Calculated properties

1. Nb₂WMo (F4̄3m): SCAN cell volume V 265.9 Å³, number of formula units Z 4
2. BaV2O6 (C222): PBE+U cell volume 896.4 Å³, number of formula units Z 6, volume per atom 16.60 Å³
3. Au8InGa2 (C2/m): r2SCAN meta-GGA unit-cell volume 398.9 Å³, number of atoms in the cell 22
4. AlSCl (P3m1): r2SCAN+D3(BJ) conventional cell volume (3 atoms) 69.13 Å³
5. SiGe₃C (Imm2): SevenNet-l3i5 (machine-learned potential) cell volume V 357.1 Å³, number of atoms in the cell 20
6. Mo₂CoNi₆ (C2/m): r2SCAN meta-GGA unit-cell volume (18 atoms) 207.5 Å³, volume per atom 11.53 Å³
7. CoNi₃Al₄ (Im3̄m): DFT (PBEsol) unit cell volume 186.2 Å³, number of formula units Z 2, volume per atom 11.64 Å³
8. ZrSiC₂ (P3m1): DFT (PBE) unit cell volume (8 atoms) 108.5 Å³
9. Ag₁₄AuAs (Amm2): r2SCAN meta-GGA cell volume (Z = 2) 557.4 Å³
10. CsK₃NiO₄ (Cm): r2SCAN meta-GGA volume of the conventional unit cell 347.3 Å³, number of atoms in the cell 18
11. L10 FePt (P4/mmm): TM unit-cell volume (2 atoms) 27.02 Å³, volume per atom 13.51 Å³
12. Pb₂Y₂O₇ (Fd3̄m): r2SCAN meta-GGA volume of the unit cell 1213 Å³, number of formula units Z 8
13. CaPd₂GeP (Fmm2): DFT (PBEsol) conventional cell volume (Z = 4) 347.8 Å³, volume per atom 17.39 Å³
14. chalcopyrite CuGaSe₂ (I4̄2d): WC unit-cell volume (Z = 4) 347.7 Å³, volume per atom 21.73 Å³
15. Mg₁₆Tb₂Mn₇ (Amm2): DFT (PBE) unit cell volume (Z = 2) 1062 Å³
16. Mg3Zn5O8 (P3m1): DFT (PBEsol) unit cell volume 189.7 Å³, number of atoms in the cell 16
17. Au₂SnSb (P4/mmm): r2SCAN meta-GGA unit cell volume (Z = 1) 92.44 Å³
18. Zn3SSeTe (P3m1): DFT (PBE) unit cell volume (Z = 1) 146.0 Å³
19. ordered PbZr₀.₅Ti₀.₅O₃ (P4mm): r2SCAN meta-GGA unit cell volume (10 atoms) 136.6 Å³, volume per atom 13.66 Å³
20. layered perovskite K₂NiF₄: r2SCAN meta-GGA conventional cell volume (Z = 2) 208.4 Å³
21. Sr2AsBr (I41/amd): SOGGA unit cell volume 498.4 Å³, number of atoms in the cell 16, volume per atom 31.15 Å³
22. KLiNb2O6 (R32): DFT (PBE) conventional cell volume (hexagonal axes, 30 atoms) 368.8 Å³
23. Th3P4-type La₃S₄: r2SCAN+D4 unit cell volume (28 atoms) 664.4 Å³
24. Ba₈CuS (P3̄m1): r2SCAN meta-GGA unit cell volume 1084 Å³, number of atoms in the cell 20